Q: What does HSE06 give for tungsten dioxide (No. 225)?
A: The theoretical minimum direct band gap is 3.91 eV, the ρ is 12.04 g/cm3 and the energy above the convex hull of competing phases is 239 meV per atom.
As measured, WO2 (P21/c) has a density of 10.8 g/cm³.

Task: estimate the HSE06 result for Ba$_7$H$_{12}$Cl$_2$ (No. 174).
Answer: theoretical minimum direct band gap 4.47 eV and bandgap calculated with spin–orbit coupling (SOC) 4.46 eV

Task: estimate the HSE06 result for RbTl$_2$NpCl$_6$ (No. 146).
Answer: theoretical minimum direct band gap 3.67 eV

Task: estimate the r2SCAN+rVV10 result for C$_2$H$_5$CdN$_3$O$_5$S (No. 2).
Answer: theoretical minimum direct band gap 5.15 eV

Task: estimate the HSE06 result for TiPo$_3$O$_8$ (No. 206).
Answer: theoretical minimum direct band gap 4.34 eV, bandgap calculated with spin–orbit coupling (SOC) 3.72 eV, ρ 8.26 g/cm3 and energy above the convex hull of competing phases 24 meV per atom

Q: What does HSE06 give for KNaRe$_2$O$_8$ (No. 12)?
A: The theoretical minimum direct band gap is 5.87 eV, the bandgap calculated with spin–orbit coupling (SOC) is 5.81 eV and the theoretical minimum direct band gap with spin-orbit coupling is 5.84 eV.

Task: estimate the GW (G0W0@r2SCAN) result for Ba$_2$FeRuO$_6$ (No. 225).
Answer: theoretical minimum direct band gap 1.63 eV, quasiparticle residue at the top of the valence band 0.69 and Z factor at the conduction band edge 0.68

Task: estimate the HSE06 result for alpha-tantalum oxyphosphate.
Answer: theoretical minimum direct band gap 5.98 eV, bandgap calculated with spin–orbit coupling (SOC) 5.47 eV and theoretical minimum direct band gap with spin-orbit coupling 5.96 eV

Q: What does HSE06 give for C$_{14}$H$_{12}$N$_4$O$_3$ (No. 2)?
A: The theoretical minimum direct band gap is 4.07 eV and the bandgap calculated with spin–orbit coupling (SOC) is 4.07 eV.

Q: What does HSE06 give for Sc7BCl12 (R3)?
A: The theoretical minimum direct band gap is 0.98 eV.

Q: What does HSE06 give for Yb$_2$CuGe$_4$O$_{12}$ (No. 2)?
A: The theoretical minimum direct band gap is 4.59 eV.

Q: What does HSE06 give for Pt4SeS3 (P-4m2)?
A: The theoretical minimum direct band gap is 1.58 eV.